Computed values

Crystal  Symmetry  Functional  Result
BaSrBiSbO$_{6}$  Cm, no. 8  LDA  cell volume (Z = 2) 299.9 Å³; volume per atom 14.99 Å³
VPd2  C2/c  r2SCAN  volume of the conventional unit cell 174.2 Å³; number of formula units Z 4
ZnGeN$_{2}$ (zinc germanium dinitride)  R-3m, no. 166  PET-OMAD-S (machine-learned potential)  cell volume (hexagonal axes, 12 atoms) 113.6 Å³
manganese vanadium selenide MnVSe$_{4}$  P2/m, no. 10  r2SCAN+rVV10  conventional cell volume 124.6 Å³; number of atoms in the cell 6
Sn-Cu compound Sn$_{2}$Cu  I4/mmm, no. 139  PET-OMAD-S (machine-learned potential)  unit cell volume 125.3 Å³; number of formula units Z 2
Al (aluminium)  Fm-3m, no. 225  PBE  unit cell volume 65.75 Å³; number of atoms in the cell 4
In4TeSeS2  P3m1  optB88-vdW  conventional cell volume (8 atoms) 245.5 Å³
titanium cobalt germanide TiCo$_{6}$Ge$_{6}$  P6/mmm, no. 191  MACE-MPA-0 (machine-learned potential)  cell volume (13 atoms) 170.9 Å³
Li-Pd-In compound Li$_{5}$Pd$_{6}$In$_{5}$  P-1, no. 2  r2SCAN+rVV10  unit cell volume 258.9 Å³; number of formula units Z 1; volume per atom 16.18 Å³
Sc-Ag-Zn compound Sc$_{5}$Ag$_{4}$Zn  P4/mmm, no. 123  HSE06  unit cell volume 199.5 Å³; number of atoms in the cell 10
Mg-Pd-Cu-Ga compound MgPdCuGa  F-43m, no. 216  SG4  cell volume 228.6 Å³; number of formula units Z 4; volume per atom 14.29 Å³
barium magnesium mercury oxide BaMgHg$_{2}$O$_{4}$  I4/mcm, no. 140  r2SCAN+rVV10  unit cell volume 575.7 Å³; number of formula units Z 4
V-Zn compound V$_{5}$Zn  Cmmm, no. 65  PET-MAD-S 1.6 (machine-learned potential)  volume of the conventional unit cell 159.9 Å³; number of atoms in the cell 12
NaMnCrBr6  F-43m  r2SCAN+U  volume of the conventional unit cell 1106 Å³; number of atoms in the cell 36; volume per atom 30.73 Å³
yttrium scandium aluminum nitride YSc$_{3}$AlN$_{5}$  R3m, no. 160  PBEsol  cell volume (hexagonal axes) 336.7 Å³; number of formula units Z 3
zirconium nitride Zr$_{4}$N$_{3}$  R-3m, no. 166  r2SCAN  unit cell volume (hexagonal axes) 291.6 Å³; number of formula units Z 3
Ta-Zn-Ga compound TaZnGa$_{2}$  P4/mmm, no. 123  PET-OMAD-S (machine-learned potential)  cell volume V (4 atoms) 60.26 Å³; volume per atom 15.07 Å³
cubic cobalt diselenide  -  PET-OMat-S (machine-learned potential)  unit-cell volume 201.3 Å³; number of atoms in the cell 12
Te (tellurium)  Pm-3m, no. 221  BLYP  unit-cell volume (1 atom) 35.83 Å³; volume per atom 35.83 Å³
C$_{2}$HgN$_{2}$S$_{2}$  C2/m, no. 12  LDA  unit cell volume 245.0 Å³; number of atoms in the cell 14
triclinic zinc molybdenum oxide  -  r2SCAN  volume of the unit cell 517.3 Å³; number of atoms in the cell 36
B$_{2}$NSb  P-6m2, no. 187  rVV10  unit cell volume (Z = 1) 65.42 Å³; volume per atom 16.35 Å³
Ge3Sb4  R-3m  r2SCAN+rVV10  unit cell volume (hexagonal axes, Z = 18) 3523 Å³
beta-dilithium sulfate  P2$_{1}$/c, no. 14  PBEsol  volume of the unit cell (28 atoms) 331.6 Å³; volume per atom 11.84 Å³
HfPd6In  P4/mmm  HISS  cell volume 126.8 Å³; number of atoms in the cell 8; volume per atom 15.85 Å³
triclinic Zn₂SnSiSb₃P  P1  r2SCAN  volume of the unit cell (8 atoms) 216.0 Å³
zinc zirconium sulfide Zn$_{3}$ZrS$_{5}$  P6$_{3}$/mmc, no. 194  r2SCAN+rVV10  cell volume V 381.8 Å³; number of formula units Z 2
sodium thallium sulfide NaTlS$_{3}$  Cm, no. 8  PET-MAD-S 1.6 (machine-learned potential)  cell volume 262.7 Å³; number of atoms in the cell 10; volume per atom 26.27 Å³
GaO(OH) (gallium oxide hydroxide)  P6$_{3}$mc, no. 186  r2SCAN+rVV10  conventional cell volume (Z = 2) 70.40 Å³
K2MnSn3O8  R3m  r2SCAN+U  volume of the conventional unit cell (hexagonal axes, 42 atoms) 685.9 Å³
titanium vanadium oxide Ti$_{2}$VO$_{4}$  Fdd2, no. 43  PBEsol  cell volume 548.3 Å³; number of atoms in the cell 56
K$_{2}$SnF$_{6}$ (dipotassium hexafluorostannate)  Fm-3m, no. 225  PBEsol  cell volume V (36 atoms) 607.8 Å³